DFT results

Y6P3SeS2 (C2/m)
functional: DFT-r2SCAN
d_NN(Y–P): 2.75 Å
d_NN(Y–S): 2.85 Å
d_NN(Y–Se): 2.90 Å

ZrWSn2Se3S5 (P1)
functional: DFT-r2SCAN
average volume per atom: 24.9 Å3/atom

Zr2Co2In (111) surface (P4/mbm)
functional: DFT-r2SCAN
E_vac − E_F: 3.83 eV

Al2PAsO8 (Cmmm), at the lattice parameters of Al2PSbO8
functional: DFT-PBEsol
min. optical phonon freq. at Γ (imag. as negative): 202.0 cm^-1

CaFe4(PO4)4 (P1)
functional: r2SCAN+U shifted to the HSE06 gap
index of refraction at 40° to the a-axis for a wavelength of 589 nm: 1.65
RI at 589 nm (vibration direction 38° from b): 1.68
refractive index at 589 nm at 43° to the c axis: 1.69

Y3PdO (130) surface (Cmcm)
functional: DFT-r2SCAN
E_vac − E_F: 3.11 eV

ordered SrAuP0.5As0.5 (P-6m2), neutral V_Au center (next to 3 P), simulation box of 24 atoms
functional: DFT (LDA)
theoretical HOMO-LUMO energy gap ΔE_HL: 0.000 eV

TaV2Fe3 (101) surface (P4/mmm), d_slab = 10.7 Å
functional: DFT-r2SCAN
average nearest-neighbor distance: 2.367 Å
height difference between the highest and lowest nuclei in the film: 9.781 Å
minimum distance between any two atoms: 2.224 Å

Ti4Ru2NiAl9 (P4mm)
functional: DFT-HSE06
average volume per atom: 14.7 Å3/atom

1T-Ta2CS2, freestanding sheet, layer count 2
functional: r2SCAN+D3(BJ)
cleavage energy E_cl: 0.51 J m-2

Zr6PtAg (Pm-3)
functional: EAM (force field)
min. optical phonon freq. at Γ (imag. as negative): 52.48 cm^-1

MgBeZrSiN4 (Pc)
functional: DFT-r2SCAN
elastic shear modulus: 71 GPa
Young's modulus: 186 GPa